Simulation summary

Sb2SiTe5 (C2/c) by r2SCAN+rVV10 => E_form -0.11 eV atom⁻¹
AgZn2WO6 (silver zinc tungsten oxide) (P21/c, No. 14) by r2SCAN => E_form -1.54 eV atom⁻¹
TiMo2S4 (C2/m) by r2SCAN => E_form -1.05 eV atom⁻¹
Sr2Co2O5 (strontium cobalt oxide) (Ima2, No. 46) by r2SCAN+U => E_form -2.08 eV atom⁻¹
K2NaPaTe4 (potassium sodium protactinium telluride) (P2/m, No. 10) by r2SCAN+rVV10 => E_form -1.18 eV atom⁻¹
NaCdAs (sodium cadmium arsenide) (Pnma, No. 62) by r2SCAN => E_form -0.52 eV atom⁻¹
Y-Rh-Pt-In compound Y2RhPtIn4 (Amm2, No. 38) by r2SCAN => E_form -0.81 eV atom⁻¹
Ba7 Ge1 O16 (P1, No. 1), without spin polarization by PBE0 => E_form -1.72 eV atom⁻¹
PtCuPO2 (Cmc21) by PBEsol => E_form -0.89 eV atom⁻¹
VCrO3 (R-3c, No. 167), random substitutional alloy by r2SCAN+U => E_form -2.44 eV atom⁻¹
Pt2 S4 Se2 Zr1 (P3m1, No. 156) by HSE06 (remark: doubtful: it includes the strain energy of another functional's geometry) => E_form -0.82 eV atom⁻¹
C2 Mo4 P1 Zn1 (P-6m2, No. 187) by r2SCAN+SOC => E_form -0.15 eV atom⁻¹
TaMoB2 (tantalum molybdenum boride) (Amm2, No. 38) by r2SCAN => E_form -0.71 eV atom⁻¹
Cu1 S1 Si1 (P-3m1, No. 164), without spin polarization by r2SCAN => E_form -0.24 eV atom⁻¹
Pb4 Pt1 Se2 Te3 (I4mm, No. 107) by PET-OMat-S (machine-learned potential) => E_form -0.32 eV atom⁻¹
calomel (HgCl) by PET-OMat (a learned potential that was trained on PBE), at its own relaxed structure and not DFT's => E_form -0.54 eV atom⁻¹; vs lab value: formation enthalpy -265.4 kJ/mol for Hg2Cl2 (calomel, 298.15 K)
Cd3V2O8 (P4332) by r2SCAN+U => E_form -1.96 eV atom⁻¹
tetragonal TlInSe2 by HSE06 => E_form -0.62 eV atom⁻¹
Rb2VCl4F (P4/mmm) by r2SCAN+U+rVV10 => E_form -2.20 eV atom⁻¹
SrAgO2 (strontium silver oxide) (P4/mmm, No. 123) by RPA@r2SCAN => E_form -1.61 eV atom⁻¹
MgGeN2O8 (C2/m) by MACE-MPA-0+D3(BJ) (machine-learned potential) (remark: doubtful: it relaxed to a cell whose proportions differ from the given one's by over 8%) => E_form -0.87 eV atom⁻¹
Br6 O10 Pb13 (C2/c, No. 15) by r2SCAN => E_form -1.26 eV atom⁻¹
V-Fe-Co compound VFeCo2 (R-3m, No. 166) by r2SCAN => E_form -0.01 eV atom⁻¹
TlCdFeF6 (thallium cadmium iron fluoride) (P-31c, No. 163) by r2SCAN+U => E_form -2.42 eV atom⁻¹